Computed values

Ni2Co4Ru (I4mm, no. 107) by PBEsol+SOC (remark: another spin order may be lower) -> total magnetic moment per formula unit 6.78 μB
BaEu2Cu6Al3 (C2/m) by PBEsol (remark: another spin order may be lower) -> total magnetic moment per formula unit 14.08 μB
Ta2Cs3As4O12Cl (C2/m, no. 12) by r2SCAN -> total magnetic moment per formula unit 0.00 μB
Mn5FeCo4 (P4/mmm) by optPBE-vdW -> total magnetic moment per formula unit 19.21 μB
Be3ZnSe4 (P6_3mc, no. 186) by r2SCAN+rVV10 -> total magnetic moment per formula unit 0.00 μB
MgCo2O3 (C2/m) by r2SCAN (remark: other calculations of this phase find no net moment) -> total magnetic moment per formula unit 6.0 μB
Rh2Ni (P-3m1) by LDA -> total magnetic moment per formula unit 0.49 μB
AlMo4 (I4/m, no. 87) by r2SCAN -> total magnetic moment per formula unit 0.00 μB